Calculations on fcc aluminum(111) on top of fluorite calcium fluoride (111), fit 2 with r2SCAN+rVV10 with HSE06 band edges (remark: this method failed a lab check: a barrier's change between two metals on one substrate) yield an electron Schottky barrier of 2.69 eV and a hole Schottky barrier of 6.80 eV.
With r2SCAN+rVV10 with HSE06 band edges, we obtain for I4/mmm ZrAl3(001) on P-3m1 CaZn2As2(10-11) (remark: this method failed a lab check: a barrier's change between two metals on one substrate) an electron Schottky barrier of 0.66 eV and a hole Schottky barrier of 0.55 eV.
With r2SCAN with HSE06 band edges, we obtain for the LaNi3/gallium nitride (0001) contact (remark: this method failed its lab check) an electron Schottky barrier of 0.64 eV and a hole Schottky barrier of 2.52 eV.
With r2SCAN+rVV10 with HSE06 band edges, we obtain for Pm-3n Nb3Sn(111) on R-3m NaTmS2(0001) (remark: this method failed a lab check: a barrier's change between two metals on one substrate; 4f levels left out) an electron Schottky barrier of 0.38 eV and a hole Schottky barrier of 2.79 eV.
With r2SCAN with hybrid band edges, we obtain for a-Si0.7Al0.3O0.74N0.74/molybdenum disulfide monolayer (remark: a learned potential made the glass; this method failed its lab check) a conduction band offset E_c(Si0.7Al0.3O0.74N0.74) − E_c(MoS2) of 2.565 eV.
With DFT-HSE06, we obtain for Te substituting for Si at the TiN(001)/Si(001) interface (1.35×10¹⁴ per cm²) (remark: a lone dopant may differ; an idealized interface; the same calculation in r2SCAN failed its lab check) a Schottky barrier height for electrons, φ_Bn of 0.71 eV and a Schottky barrier height to p-type material, φ_Bp of 0.44 eV.
Calculations on Ba on Si(111) with r2SCAN with HSE06 band edges yield an electron Schottky barrier of 0.375 eV and a hole Schottky barrier of 0.744 eV.
Calculations on the bismuth/silicon(110) contact with r2SCAN with HSE06 band edges yield an electron Schottky barrier of 0.601 eV and a hole Schottky barrier of 0.518 eV.
With r2SCAN+rVV10 with HSE06 band edges, we obtain for fcc aluminum(100) on top of trigonal palladium thiophosphate (0001) (remark: this method failed a lab check: a barrier's change between two metals on one substrate) an electron Schottky barrier of 0.488 eV and a hole Schottky barrier of 2.04 eV.
Calculations on gold(111)/tin diselenide monolayer with r2SCAN+rVV10 with HSE06 band edges (remark: this method failed a lab check: a barrier's change between two contacts, against spectra) yield an electron Schottky barrier of 0.036 eV and a hole Schottky barrier of 1.399 eV.
With r2SCAN+rVV10 with HSE06 band edges, we obtain for rhombohedral PdCoO2(0001) on top of fluorite calcium fluoride (111) (remark: this method failed a lab check: a barrier's change between two metals on one substrate) an electron Schottky barrier of 3.12 eV and a hole Schottky barrier of 6.37 eV.
With r2SCAN+rVV10 with HSE06 band edges, we obtain for hexagonal vanadium aluminum carbide (0001) on top of cubic barium zirconate (100) (remark: this method failed a lab check: a barrier's change between two metals on one substrate) an electron Schottky barrier of 0.48 eV and a hole Schottky barrier of 4.19 eV.
With r2SCAN+rVV10 with HSE06 band edges, we obtain for cubic titanium nitride (100) on top of trirutile magnesium tantalate (100) (remark: this method failed a lab check: a barrier's change between two metals on one substrate) an electron Schottky barrier of 0.273 eV and a hole Schottky barrier of 4.17 eV.
With r2SCAN+rVV10 with HSE06 band edges, we obtain for cubic scandium trialuminide (110) on top of tetragonal InGaP2(100) [zincblende (110)] (remark: this method failed a lab check: a barrier's change between two metals on one substrate) an electron Schottky barrier of 1.01 eV and a hole Schottky barrier of 0.77 eV.
Calculations on BaSi on Si(110), with segregated W with r2SCAN with HSE06 band edges (remark: this method failed its lab check) yield an electron Schottky barrier of 0.55 eV and a hole Schottky barrier of 0.57 eV.
Calculations on hexagonal LiPd(10-11) on top of cubic magnesium aluminate (111), fit 3 with r2SCAN+rVV10 with HSE06 band edges (remark: this method failed a lab check: a barrier's change between two metals on one substrate) yield an electron Schottky barrier of 3.60 eV and a hole Schottky barrier of 3.67 eV.